Calculated properties

compound & space group & system & method & result \\
\hline
CaIr12B6 & R-3m & - & DFT (r2SCAN) & absorption of a small sphere in water (400 to 700 nm) 11 μm²/μm³; absorption of a small sphere in water (700 to 1350 nm) 4.2 μm²/μm³ \\
La2Rh2Ag & P2/m & biaxially strained by -2.4% in the (001) plane & DFT (r2SCAN) & lowest optical phonon at the zone centre (negative if imaginary) 47.78 cm⁻¹ \\